First-principles data

* CaCo2B2N [I4/mmm]: PET-OMat-S (machine-learned potential) unit cell volume 125.5 Å³, number of formula units Z 2, volume per atom 10.46 Å³
* In$_{7}$Bi$_{3}$As$_{2}$Sb$_{2}$ [R3m]: PBEsol unit cell volume (hexagonal axes, 42 atoms) 1432 Å³, volume per atom 34.09 Å³
* TiSnS$_{4}$ [C2/m]: PBE+D3(BJ) unit cell volume 245.4 Å³, number of formula units Z 2, volume per atom 20.45 Å³
* LiFeSn$_{2}$O$_{6}$ [R3]: r2SCAN+rVV10 (remark: not the ground state) unit cell volume (hexagonal axes) 331.2 Å³, number of atoms in the cell 30
* TiTa$_{2}$VS$_{8}$ [P2/m]: r2SCAN+D3(BJ) unit cell volume 228.9 Å³, number of formula units Z 1
* B2 RuGa [Pm-3m]: PET-OMAD-S (machine-learned potential) unit cell volume 26.68 Å³, number of atoms in the cell 2
* CoNiSi$_{4}$ [R$\bar{3}$m]: GFN1-xTB (tight binding) unit cell volume (hexagonal axes) 255.3 Å³, number of atoms in the cell 18, volume per atom 14.19 Å³
* half-Heusler LiZnAs [F-43m]: PBEsol unit cell volume 202.9 Å³, number of atoms in the cell 12
* AgScSiSe$_{4}$ [I$\bar{4}$]: HSE06 unit cell volume (Z = 2) 369.1 Å³, volume per atom 26.36 Å³
* Ga$_{4}$Al$_{3}$PAs$_{6}$ [R3m]: PBEsol unit cell volume (hexagonal axes, 42 atoms) 939.8 Å³
* RhCoZnAl [F-43m]: r²SCAN unit cell volume 198.1 Å³, number of atoms in the cell 16
* Be$_{2}$Th$_{3}$Si$_{2}$O$_{4}$ [I4/mmm]: r²SCAN unit cell volume (22 atoms) 339.5 Å³
* barium yttrium oxide (BaY$_{2}$O$_{4}$) [Fd$\bar{3}$m]: AM05 unit cell volume (Z = 8) 970.2 Å³
* 1T-TiSe2 [P-3m1]: PBE+D3(BJ) unit cell volume 61.51 Å³, number of atoms in the cell 3
* B1 cadmium sulfide: PBE unit cell volume 166.4 Å³, number of formula units Z 4
* CrNi2S4 [P-1]: PBEsol (remark: not the ground state) unit cell volume (Z = 1) 99.54 Å³
* platinum disulfide (PtS$_{2}$) [P6$_{3}$/mmc]: r2SCAN+D3(BJ) unit cell volume 109.5 Å³, number of atoms in the cell 6, volume per atom 18.25 Å³
* Sc$_{5}$HfMn$_{4}$ [P4/mmm]: PET-OMat-S (machine-learned potential) (remark: doubtful: it relaxed to a cell whose proportions differ from the given one's by over 8%) unit cell volume 184.9 Å³, number of formula units Z 1
* Hg4TeSe3 [P-43m]: SevenNet-l3i5 (machine-learned potential) unit cell volume 259.1 Å³, number of formula units Z 1
* HgSb$_{2}$F$_{12}$ [P$\bar{1}$]: r2SCAN+rVV10 unit cell volume 209.7 Å³, number of formula units Z 1
* Cs2GaH4F [P4/mmm]: r²SCAN unit cell volume (Z = 1) 163.1 Å³, volume per atom 20.39 Å³
* antifluorite Mg2Sn [Fm-3m]: B3LYP unit cell volume (12 atoms) 315.0 Å³
* MgCd2Se2Te [Imm2]: r²SCAN unit cell volume (Z = 2) 361.7 Å³
* Nb2MoO6 [P42nm]: r²SCAN unit cell volume (Z = 2) 211.3 Å³
* Cs$_{5}$CuSbAs [R3m]: PBEsol unit cell volume (hexagonal axes) 952.8 Å³, number of formula units Z 3
* Ag$_{2}$CdPbS$_{2}$Se$_{2}$ [Fmm2]: HSE06 unit cell volume 869.6 Å³, number of atoms in the cell 32
* MgGa2O4 [Cmcm]: HSE06 unit cell volume 262.0 Å³, number of formula units Z 4, volume per atom 9.357 Å³
* HfZrPtAu [P4mm]: HSE06 unit cell volume (Z = 1) 76.36 Å³, volume per atom 19.09 Å³
* Li$_{5}$BiO [F$\bar{4}$3m]: PBEsol unit cell volume 477.1 Å³, number of atoms in the cell 28
* CdCl2-type nickel chloride: rev-vdW-DF2 unit cell volume (hexagonal axes) 175.4 Å³, number of atoms in the cell 9
* Rb2K2HgAs2 [R-3m]: r2SCAN+rVV10 unit cell volume (hexagonal axes, Z = 3) 824.5 Å³
* Co$_{2}$NiSi$_{6}$ [I4/mmm]: PET-OMat-S (machine-learned potential) unit cell volume (Z = 2) 231.8 Å³